Crystal	Symmetry	Functional	Result
SmHgW2O8	P-1	r2SCAN+rVV10	unit-cell volume 420.7 Å³; number of atoms in the cell 24
Co2HfSi2	Fmmm	r2SCAN+rVV10	unit-cell volume 259.6 Å³; number of atoms in the cell 20
ordered Ga0.4Al0.6P0.6As0.4	R3m	MACE-MPA-0 (machine-learned potential)	unit-cell volume (hexagonal axes) 655.4 Å³; number of atoms in the cell 30
A15 Nb3Ga	Pm-3n	PBEsol	unit-cell volume 134.0 Å³; number of formula units Z 2; volume per atom 16.76 Å³
bcc Cs	-	AM05	unit-cell volume 235.3 Å³; number of atoms in the cell 2; volume per atom 117.6 Å³
Hf3LiRh4	P4/mmm	r2SCAN	unit-cell volume (Z = 1) 129.4 Å³
NbRh	P4/mmm	r2SCAN	unit-cell volume 31.27 Å³; number of atoms in the cell 2; volume per atom 15.63 Å³
CuSeTl	P63/mmc	PET-MAD-S 1.6 (machine-learned potential)	unit-cell volume (6 atoms) 143.1 Å³